fluorite-type Ga2Au was studied in SevenNet-0 (machine-learned potential), where its volume of the conventional unit cell equals 239.6 Å³, its number of formula units Z equals 4 and its volume per atom equals 19.97 Å³.
CrB-type AlHf was studied in PBEsol, where its volume of the conventional unit cell (Z = 4) equals 147.9 Å³.
trigonal TiHf2Pb3O9 (space group P3m1) was studied in MACE-MPA-0 (machine-learned potential), where its volume of the conventional unit cell (Z = 1) equals 210.9 Å³ and its volume per atom equals 14.06 Å³.
orthorhombic Tl2PdSr (space group Cmcm) was studied in r²SCAN, where its volume of the conventional unit cell (Z = 4) equals 413.4 Å³.
Within MACE-MPA-0 (machine-learned potential), Ba2SrSi6 (space group C2/m) is found to have a volume of the conventional unit cell of 447.3 Å³ and a number of formula units Z of 2.
Within PET-MAD-S 1.6 (machine-learned potential), orthorhombic HgSbTe2 (space group Amm2) is found to have a volume of the conventional unit cell (Z = 2) of 242.0 Å³.
BaSbSe2F (space group P-1) was studied in r2SCAN+rVV10, where its volume of the conventional unit cell (20 atoms) equals 541.2 Å³ and its volume per atom equals 27.06 Å³.
Within r²SCAN, orthorhombic HfBe2Ba2O6 (space group Immm) is found to have a volume of the conventional unit cell (Z = 2) of 272.8 Å³.
trigonal Cs2GeF6 (space group P-3m1) was studied in PET-MAD-S 1.6+D3(BJ) (machine-learned potential), where its volume of the conventional unit cell equals 158.5 Å³ and its number of atoms in the cell equals 9.
orthorhombic Fe2CoS6 (space group Pnnm) was studied in r2SCAN+rVV10, where its volume of the conventional unit cell equals 245.5 Å³ and its number of atoms in the cell equals 18.
Within r²SCAN, PbHg2STe2 (space group P3m1) is found to have a volume of the conventional unit cell (Z = 1) of 211.2 Å³.
Mg6Hf2ZrIn3 (space group C2/m) was studied in HSE12s, where its volume of the conventional unit cell equals 510.5 Å³ and its number of atoms in the cell equals 24.
Rb2WO2F4 (space group C2/m) was studied in HSE06, where its volume of the conventional unit cell equals 315.4 Å³, its number of formula units Z equals 2 and its volume per atom equals 17.52 Å³.
cubic AlLiC (space group F-43m) was studied in r²SCAN, where its volume of the conventional unit cell (12 atoms) equals 117.1 Å³.
orthorhombic Pt3Na2Se4 (space group Fmmm) was studied in vdW-DF-cx, where its volume of the conventional unit cell equals 810.7 Å³ and its number of formula units Z equals 4.
tetragonal ZnAu2GeS4 (space group I-4) was studied in r²SCAN, where its volume of the conventional unit cell (Z = 2) equals 337.6 Å³ and its volume per atom equals 21.10 Å³.
triclinic V24Al7BiO72 (space group P-1) was studied in r²SCAN, where its volume of the conventional unit cell equals 1546 Å³ and its number of atoms in the cell equals 104.
cubic Ni3FeS4 (space group P-43m) was studied in MACE-MPA-0 (machine-learned potential), where its volume of the conventional unit cell (Z = 1) equals 132.3 Å³.
Within MACE-MPA-0 (machine-learned potential), tetragonal Sr3BaSb2O (space group I4mm) is found to have a volume of the conventional unit cell (14 atoms) of 450.0 Å³.
Within HISS+SOC, La2Ni3PdAs4 (space group C222) is found to have a volume of the conventional unit cell (20 atoms) of 347.2 Å³ and a volume per atom of 17.36 Å³.
Within r²SCAN, rhombohedral Al4Hf3C6 (space group R-3m) is found to have a volume of the conventional unit cell (hexagonal axes) of 464.5 Å³, a number of atoms in the cell of 39 and a volume per atom of 11.91 Å³.
Within r2SCAN+rVV10, PbSTe (space group P63mc) is found to have a volume of the conventional unit cell of 164.2 Å³ and a number of formula units Z of 2.
tetragonal AgBa5 (space group P4/mmm) was studied in PBEsol, where its volume of the conventional unit cell (6 atoms) equals 292.9 Å³ and its volume per atom equals 48.82 Å³.
Within PBEsol, monoclinic SiGe3S8 (space group C2) is found to have a volume of the conventional unit cell of 542.7 Å³ and a number of formula units Z of 2.